Calculated properties

Crystal & Space group & Functional & Result \\
\hline
MgCd$_2$Se$_2$S & Cmc2$_1$, orthorhombic & r2SCAN+rVV10 & mean Bader basin volume (Mg) 6.6 Å³; mean Bader basin volume (Cd) 21.4 Å³; mean Bader basin volume (Se) 36.7 Å³; mean Bader basin volume (S) 35.2 Å³ \\
Ni3In2Sn & P6/mmm & r²SCAN & mean Bader basin volume (Ni) 13.4 Å³; mean Bader basin volume (In) 19.6 Å³; mean Bader basin volume (Sn) 22.5 Å³ \\
RhV3O9 & C2/c & r²SCAN & mean Bader basin volume (Rh) 11.3 Å³; mean Bader basin volume (V) 7.8 Å³; mean Bader basin volume (O) 16.8 Å³ \\
WFe$_3$ & P4/mmm, tetragonal & r²SCAN & mean Bader basin volume (W) 15.4 Å³; mean Bader basin volume (Fe) 11.6 Å³ \\